Simulation summary

## tetragonal Ga1 Y3 Zn2 (space group P4/mmm, #123)
PBEsol results
cell volume V (Z = 1): 131.3 Å³
volume per atom: 21.88 Å³